When AgDySi in P-62m, No. 189 is calculated with r²SCAN (remark: 4f levels left out), the computed band gap is 0.00 eV.